First-principles data

At the r²SCAN+U level, iron cobaltite (P4₃22, #95) shows a cell volume V (28 atoms) of 296.8 Å³ and a volume per atom of 10.60 Å³.